When Sc2Ba2O5 [No. 55] is calculated with DFT-r2SCAN (remark: without LO-TO splitting), the maximum zone-center phonon frequency (no LO-TO splitting) is 725 cm^-1. When AlPtSc [No. 62] is calculated with DFT-r2SCAN, the volume is 17.5 Å^3/atom. We ran DFT-r2SCAN on the (10-11) surface of MgB [R-3m] (ending in Mg over B) and found that its work function φ is 3.21 eV. When SeS2 [No. 5] is calculated with r2SCAN+rVV10 and r2SCAN, the maximum longitudinal piezoelectric coefficient e_33* is 0.52 C/m2, the piezoelectric coefficient d_33 maximized over crystal orientation is 85.7 pC/N, the absolute hydrostatic piezoelectric constant d_h is 15.5 pC/N, the maximum longitudinal piezoelectric voltage coefficient is 821 mV m/N, the highest thickness coupling coefficient k_t² is 22.9 % and the maximum thickness-shear-mode (TSM) coupling coefficient k² is 37.3 %. When Ce3Si2S8I [C2/c] is calculated with DFT-HSE06, the theoretical smallest direct band-gap energy E_g,dir is 3.54 eV. In the lab, it shows a band gap of 2.92 eV (monoclinic). When MgCd4Se5 [I-4] is calculated with r2SCAN with spin–orbit coupling, the S (undoped, τ ∝ 1/DOS, 900 K) is -765 μV K⁻¹. When C18H15Br2NO2 [No. 7] is calculated with r2SCAN+rVV10, the principal EFG component V_zz at the N site is -7.09 ×10²¹ V/m², the (V_xx − V_yy)/V_zz at the N site is 0.43, the absolute value of eQV_zz/h at the nitrogen nucleus is 3.50 MHz and the frequency of the uppermost N NQR line is 3.00 MHz. When Zn8Cu4Sr [No. 139] is calculated with DFT-r2SCAN, the nearest-neighbour spacing d(Cu–Cu) is 2.45 Å, the closest Cu–Zn contact distance is 2.54 Å, the nearest-neighbour spacing d(Zn–Zn) is 2.61 Å and the closest Sr–Zn contact distance is 3.13 Å. We ran DFT-r2SCAN on MnAs2 [No. 12] and found that its mean atoms-in-molecules (AIM) charge on Mn is 0.77 e and its mean atoms-in-molecules (AIM) charge on As is -0.38 e. When C2H5N4O3PZn [No. 15] is calculated with r2SCAN+rVV10 shifted to the HSE06 gap, the refractive index at 589 nm for light polarized almost perpendicular to the bc plane is 1.52, the n at 589 nm along the indicatrix axis 8° from the crystallographic c axis is 1.66 and the refractive index for 589 nm light polarised parallel to the b-axis is 1.89. When ZrGeAs [Pnma] is calculated with DFT-r2SCAN, the unscreened Drude plasma energy is 3.48 eV, the lowest of the three principal unscreened plasma energies is 2.32 eV, the lowest plasmon energy ħω_pl is 18.26 eV, the solar absorptance α_s (opaque) is 51 %, the T_vis of a 10 nm film is 23 % and the width of the energy range where the principal components of Re ε differ in sign is 0.00 eV. When amorphous (HfO2)0.567(ZrO2)0.322(Al2O3)0.111 is calculated with r2SCAN+rVV10 (remark: a learned potential made the glass), the density is 7.313 g/cm3, the modulus of elasticity is 144.012 GPa, the mean number of nearest neighbours around a cation is 6.120, the average bond distance is 2.073 Å and the per-atom formation energy is -3.605 eV per atom.